Calculated properties

| formula | symmetry | functional | result |
|---|---|---|---|
| RuAgSb6 | C2/m | r²SCAN+rVV10 | electrons per atom (filled shells, Sb 5p) 3.3; band centre from the Fermi level (filled shells, Sb 5p) -3.26 eV |
| C15H10N4O2 | P-1 | r²SCAN+rVV10 | electrons per atom (filled shells, N 2p) 3.2; band centre from the valence band top (filled shells, N 2p) -4.60 eV |
| LiSrPu2N4 | Cmcm | r2SCAN meta-GGA | electrons per atom (filled shells, Pu 6d) 1.8; band centre from the Fermi level (filled shells, Pu 6d) -3.25 eV; electrons per atom (filled shells, Pu 5f) 4.9; band centre from the Fermi level (filled shells, Pu 5f) -1.73 eV; electrons per atom (filled shells, N 2p) 4.0; band centre from the Fermi level (filled shells, N 2p) -2.75 eV |
| Cs2ThW3O12 | R-3m | r2SCAN meta-GGA | electrons per atom (filled shells, W 5d) 3.0; band centre from the valence band top (filled shells, W 5d) -4.47 eV; electrons per atom (filled shells, O 2p) 4.8; band centre from the valence band top (filled shells, O 2p) -2.49 eV |
| NiScTeO6 | P42nm | r²SCAN+U | electrons per atom (filled shells, Te 5p) 1.2; band centre from the valence band top (filled shells, Te 5p) -5.73 eV; electrons per atom (filled shells, O 2p) 5.0; band centre from the valence band top (filled shells, O 2p) -2.78 eV |
| Pr(ClO3)3·2H2O | P212121 | r²SCAN+rVV10 | electrons per atom (filled shells, Pr 5d) 1.1; band centre from the valence band top (filled shells, Pr 5d) -4.38 eV; electrons per atom (filled shells, H 1s) 0.4; band centre from the valence band top (filled shells, H 1s) -6.73 eV; electrons per atom (filled shells, Cl 3p) 2.4; band centre from the valence band top (filled shells, Cl 3p) -6.87 eV |
| LaYZnGa | F-43m | r2SCAN meta-GGA | electrons per atom (filled shells, Zn 3d) 9.9; band centre from the Fermi level (filled shells, Zn 3d) -7.26 eV; electrons per atom (filled shells, Ga 4s) 1.2; band centre from the Fermi level (filled shells, Ga 4s) -5.95 eV; electrons per atom (filled shells, Ga 4p) 2.4; band centre from the Fermi level (filled shells, Ga 4p) -1.46 eV |
| IrGa | P213 | r2SCAN meta-GGA | electrons per atom (filled shells, Ir 5d) 8.0; band centre from the Fermi level (filled shells, Ir 5d) -3.10 eV; electrons per atom (filled shells, Ga 4s) 1.0; band centre from the Fermi level (filled shells, Ga 4s) -7.68 eV; electrons per atom (filled shells, Ga 4p) 2.1; band centre from the Fermi level (filled shells, Ga 4p) -4.77 eV |
| Li3BiMg2O6 | C2/m | r2SCAN meta-GGA | electrons per atom (filled shells, Bi 6s) 0.9; band centre from the valence band top (filled shells, Bi 6s) -8.21 eV; electrons per atom (filled shells, Bi 6p) 1.2; band centre from the valence band top (filled shells, Bi 6p) -3.71 eV; electrons per atom (filled shells, O 2p) 5.2; band centre from the valence band top (filled shells, O 2p) -1.58 eV |
| Ru2PdGa3 | P4/mmm | r2SCAN meta-GGA | electrons per atom (filled shells, Ru 4d) 7.5; band centre from the Fermi level (filled shells, Ru 4d) -2.15 eV; electrons per atom (filled shells, Pd 4d) 9.3; band centre from the Fermi level (filled shells, Pd 4d) -3.65 eV; electrons per atom (filled shells, Ga 4s) 0.9; band centre from the Fermi level (filled shells, Ga 4s) -7.66 eV |
| Mn5VO12 | C2/m | r²SCAN+U+rVV10 | electrons per atom (filled shells, Mn 3d) 4.8; band centre from the valence band top (filled shells, Mn 3d) -4.79 eV; electrons per atom (filled shells, V 3d) 2.9; band centre from the valence band top (filled shells, V 3d) -3.58 eV; electrons per atom (filled shells, O 2p) 4.8; band centre from the valence band top (filled shells, O 2p) -3.81 eV |
| Ti3MoPd2 | Cmmm | r2SCAN meta-GGA | electrons per atom (filled shells, Ti 3d) 2.8; band centre from the Fermi level (filled shells, Ti 3d) -2.13 eV; electrons per atom (filled shells, Mo 4d) 5.6; band centre from the Fermi level (filled shells, Mo 4d) -2.00 eV; electrons per atom (filled shells, Pd 4d) 9.2; band centre from the Fermi level (filled shells, Pd 4d) -4.16 eV |
| La3Rh2Ga3 | P-62m | r2SCAN meta-GGA | electrons per atom (filled shells, Ga 4s) 1.3; band centre from the Fermi level (filled shells, Ga 4s) -6.23 eV; electrons per atom (filled shells, Ga 4p) 1.9; band centre from the Fermi level (filled shells, Ga 4p) -1.81 eV |
| Rb2SnH4 | P21/m | r2SCAN meta-GGA | electrons per atom (filled shells, Rb 4p) 6.0; band centre from the valence band top (filled shells, Rb 4p) -10.90 eV; electrons per atom (filled shells, Sn 5s) 1.5; band centre from the valence band top (filled shells, Sn 5s) -6.26 eV; electrons per atom (filled shells, Sn 5p) 2.7; band centre from the valence band top (filled shells, Sn 5p) -2.38 eV |
| α-BiI | - | r²SCAN+rVV10 | electrons per atom (filled shells, Bi 6s) 1.9; band centre from the valence band top (filled shells, Bi 6s) -10.39 eV; electrons per atom (filled shells, Bi 6p) 2.8; electrons per atom (filled shells, I 5p) 5.2; band centre from the valence band top (filled shells, I 5p) -2.63 eV |
| LaHfTaIr2 | I-4m2 | r2SCAN meta-GGA | electrons per atom (filled shells, Ta 5d) 3.9; band centre from the Fermi level (filled shells, Ta 5d) -2.65 eV; electrons per atom (filled shells, Ir 5d) 7.9; band centre from the Fermi level (filled shells, Ir 5d) -3.44 eV |